r2SCAN+U gives CsHg2Np3Cl12 (space group C2/m) an energy above hull of 190 meV/atom, a states at Fermi level of 0.11 per eV per atom, an unenhanced Sommerfeld coefficient of 4.9 mJ/(mol K²), a density of 4.48 g/cm³ and a states at Fermi level with spin-orbit coupling of 0.17 per eV per atom.